crystal & symmetry & method & electron-phonon coupling constant λ & electrons' mean free path at 300 K [nm] \\
\hline
Li-Ag-Zn compound LiAgZn2 & Fm-3m & r²SCAN & 0.517 & 12.05 \\
V-Zn compound VZn7 & Fm-3m & r²SCAN & 0.216 & 15.96 \\